Hf2NiAg intermetallic [Fm-3m]
functional: DFT-r2SCAN
calculated energy gap: 0.00 eV

cubic CdSe(110) on Te(10-10)
functional: r2SCAN+rVV10
interface separation energy: 0.437 J/m2
minimum distance across the interface d_min: 3.18 Å
interface dipole potential step ΔV: 0.595 eV